tetragonal LiLuO₂ (I4₁/amd, tetragonal), element: Li | r²SCAN, harmonic, at constant volume | isochoric heat capacity at 298 K from r2SCAN harmonic lattice dynamics 82.0 J/(mol K)
double perovskite Ba2ScNbO6 (Fm-3m) | r²SCAN, harmonic, at constant volume | isochoric heat capacity at 298 K from r2SCAN harmonic lattice dynamics 205 J/(mol K)
tetragonal CoNiBe₃ (I4mm, tetragonal), element: Ni | r²SCAN, harmonic, at constant volume | isochoric heat capacity at 298 K from r2SCAN harmonic lattice dynamics 91.5 J/(mol K)
griceite (lithium fluoride) (LiF) | r²SCAN, harmonic, at constant volume | isochoric heat capacity at 298 K from r2SCAN harmonic lattice dynamics 39.8 J/(mol K); vs measured: heat capacity 41.92 J/(mol K) (293 K)